First-principles data

At the HSEsol level, Zn2SSe (P63mc) shows a computed energy band gap of 2.4 eV.
At the GW (G0W0 from PBE) level, berndtite (SnS$_{2}$) (P$\bar{3}$m1, No. 164) (+2% biaxial strain parallel to (0001), zero out-of-plane strain) shows a computed energy band gap of 1.8 eV. As measured, SnS2 (P-3m1) has a band gap of 2.22 eV (single crystal, n-type, grown by chlorine vapor transport).
At the HSE level, Cs2AgCuCl6 (I4/mmm) shows a computed energy band gap of 0.9 eV.
At the LDA level, a two-dimensional (2D) nanosheet of WS$_{2}$ shows a computed energy band gap of 2.0 eV.
According to GW (G0W0 from PBE), HfNiSi (F-43m) (at 4 GPa) has a computed energy band gap of 1.3 eV.
At the HSEsol level, MgGeAs2 (P3m1) shows a computed energy band gap of 0.0 eV.
At the r2SCAN+rVV10 level, Be$_{2}$CaGe$_{2}$ (I4/mmm, No. 139) shows a computed energy band gap of 0.0 eV.
At the LDA level, a sheet of BiAsSe2Te (-1% biaxial strain in its plane) shows a computed energy band gap of 0.9 eV.
At the HSEsol level, Sc$_{2}$InN$_{3}$ (P$\bar{3}$m1, No. 164) shows a computed energy band gap of 2.1 eV.
According to r²SCAN, V$_{2}$Pb$_{3}$O$_{8}$ (P$\bar{1}$, No. 2) has a computed energy band gap of 3.2 eV.
According to HSEsol, GaAuK$_{2}$H$_{6}$ (Fm$\bar{3}$m, No. 225) (pressure: 3 GPa) has a computed energy band gap of 0.0 eV.
According to r²SCAN, LiMoIr6 (Pmm2) has a computed energy band gap of 0.0 eV.